Calculated properties

1. C9H12F9OP (R3c): r²SCAN+rVV10 average electron effective mass 1.20 m_e
2. Sr5Ga6O14 (P2_1/c): r2SCAN main Raman peak position 684 cm-1, area % of the strongest Raman peak 14, Raman efficiency (strongest line) 27 ×10⁻⁹ per cm per sr, total Raman scattering efficiency S 190 ×10⁻⁹ per cm per sr, average high-frequency dielectric constant ε∞ 3.26
3. CaPtZnSi2 (I-4m2): r2SCAN density of states at the Fermi level with spin-orbit coupling 0.28 per eV per atom, cohesive energy with SOC 4.29 eV atom⁻¹
4. InGa2As3 (C222), lattice parameters set to InGa2P3 values: r2SCAN calculated smallest direct gap 1.190 eV
5. MgCo2V2O8 (C2/m): r²SCAN+U magnetic moment 0.00 μB per atom
6. Ni4Cu2Zn (C2/m): r2SCAN normalized volume derivative of the magnetic moment, (V/M)(dM/dV) 2.46, B 187 GPa
7. Rb3ScPu2S6 (C2/m): r²SCAN+rVV10 shifted to the HSE06 gap calculated energy difference ΔE (absorption onset minus band gap) 0.05 eV, lowest photon energy with direct absorption coefficient α_dir ≥ 10 μm⁻¹ 3.20 eV, 589 nm absorption coefficient due to k-conserving transitions 0.00 per μm, η_max of an ideal 0.5 μm thick solar cell (direct transitions only) 11.0 %
8. Ti2Ni3Zn(10-10) surface (P-3m1): r2SCAN specific surface energy 2.12 J m-2
9. V3CAs (Cmcm): r2SCAN ΔEf -0.60 eV atom⁻¹
10. InS (C2/m): r2SCAN incompressibility 19 GPa
11. ScV2Ru5B2 (Cmmm): r2SCAN electric field gradient Vzz at Sc -2.45 ×10²¹ V/m², ηQ(Sc) 0.87, Sc NQCC (absolute value) 13.0 MHz, frequency of the uppermost Sc NQR line 2.57 MHz
12. YGaCO (R-3m), uniaxial strain ∥ [1-100]: -3%: DD-r²SCANH calculated smallest direct gap 2.650 eV
13. TiNbVW (F-43m), at 4.5 GPa: r2SCAN unit-cell parameter a 6.287 angstrom, D_calc 10.04 g/cm³, average distance from each atom to its closest neighbor 2.723 angstrom, minimum first-shell coordination distance d_min of W 2.723 angstrom, maximum first-shell bond length around tungsten 2.723 angstrom, (V − V0)/V0 -2.240 %
14. ZnSiN2 (I-42d), +1% biaxial strain in the (110) plane: HISS calculated band-gap energy 5.31 eV
15. trirutile CoSb2O6(001) surface, terminated by half a layer of CoO2, with SbO2 beneath, from the bulk band edges: r²SCAN+U surface electron affinity χ 5.38 eV
16. HfTaB4 (Pmmm): PBEsol lowest zone-centre optic mode frequency (negative when imaginary) 154.2 cm-1, electron-phonon coupling strength λ 0.417, mean free path le of conduction electrons at 300 K 13.15 nm
17. Mg4TiN4 (P-1), Mg vacancy, site 2i at 0.24 0.98 0.09: r²SCAN with HSE06 band edges unpaired-spin count for q = +4 0.00, unpaired-spin count for q = 0 0.00, unpaired-spin count for q = -1 1, unpaired-spin count for q = -2 0.00
18. CoMnFe(PO4)3 (Pm): r²SCAN+U electron mass parallel to the b-axis 44 m_e
19. Rb3Lu(AsO4)2 (P-3m1): r2SCAN me* (DOS) 0.43 m_e, effective density of states at the conduction band edge at 300 K 7.1e+18 cm^-3, energy difference between the first and second conduction bands 1.65 eV, hole effective mass mp* 3.9 m_e, valence-band density-of-states effective mass 5.0 m_e, effective valence band density of states (300 K) 2.8e+20 cm^-3
20. KCdSb (P4/nmm), electrons: r²SCAN+SOC (remark: The undoped crystal's own electrons and holes change the coefficient by 10 μV/K or more up to 10¹⁹ per cm³ at 300 K, up to 10²⁰ at 600 K and up to 10²⁰ at 900 K, and the second set's often at heavier doping and lower temperature too. Those values hang on the gap, and on giving electrons and holes the same relaxation time. r2SCAN usually makes a gap too narrow. HSE06 gives these bands a gap of 0.14 eV) thermoelectric power (TEP) at 900 K with doping of 1e+18 per cubic centimetre -33 uV/K, thermoelectric power (TEP) at 900 K with doping of 1e+19 per cubic centimetre -37 uV/K, thermoelectric power (TEP) at 900 K with doping of 1e+20 per cubic centimetre -65 uV/K
21. ScNbO4 (P2_12_12): r2SCAN magnetic moment 0.00 μB per atom
22. Tl3LaY2S6 (C2/m): r²SCAN+rVV10 shifted to the HSE06 gap RI at 589 nm (along a) 2.72, refractive index n along [010] at λ = 589 nm 2.73, refractive index at 589 nm normal to the ab plane 2.81
23. HoPS (Pnma): r2SCAN C11 196 GPa, C12 15.7 GPa, C13 51.5 GPa, C22 222 GPa, C23 41.8 GPa, C33 172 GPa
24. In4Te3 (Pnnm), interstitial F: r²SCAN+rVV10, against HSE06's band edges donor ionization energy ΔED from the conduction band edge 0.17 eV, acceptor energy level EA measured from the top of the valence band 0.30 eV, min(ET − EV, EC − ET) for the deepest defect level 0.17 eV
25. amorphous Al32B31Si25Zr12 oxide: r²SCAN+rVV10 (remark: a learned potential made the glass) harmonic lattice specific heat CV at 100 K 0.259 J/(g K), harmonic lattice specific heat CV at 150 K 0.403 J/(g K), harmonic lattice specific heat CV at 200 K 0.525 J/(g K), harmonic lattice specific heat CV at 250 K 0.628 J/(g K), harmonic lattice specific heat CV at 300 K 0.713 J/(g K), harmonic lattice specific heat CV at 400 K 0.840 J/(g K)
26. Ti8V2Ir (C2/m): r2SCAN density of states at the Fermi energy 0.78 per eV per atom
27. Zr6FeBi2 (P-62m): WC ΔEf -0.39 eV atom⁻¹
28. LaB6/N-terminated diamond(001): r2SCAN γ_int 2.46 J m-2
29. Ti2NbCN2 (I4mm), (100) surface, 9.1 Å film: HSE06 mean density of states in a window of roughly ±0.2 eV centred on EF 0.305 states/eV per atom
30. AgAlGeSe4 (I-4), temperature: 300: Boltzmann equation in r²SCAN Tr(κL)/3 at 300 K from DFT (r2SCAN) and the Boltzmann transport equation 2.12 W/mK, lattice contribution to the thermal conductivity along the least conducting axis at 300 K, calculated by solving the BTE with the r²SCAN functional 2.10 W/mK, anisotropy factor κ_lat(max)/κ_lat(min) at T = 300 K from the BTE with the r2SCAN meta-GGA 1.01, mean phonon Γ/ω at 300 K (r2SCAN BTE) 2.23 %, off-diagonal fraction κOD/κL at 300 K (BTE, r2SCAN) 3.40 %
31. Ba3WO5Cl2 (Cmcm): r2SCAN calculated lowest direct bandgap 4.06 eV, calculated Eg^SOC 4.04 eV
32. Ag3AuSeS (I2_13), S vacancy (V_S), in the growth environment that most promotes this defect: r²SCAN with HSE06 band edges (remark: further charges may be stable) defect formation energy at mid-gap 1.04 eV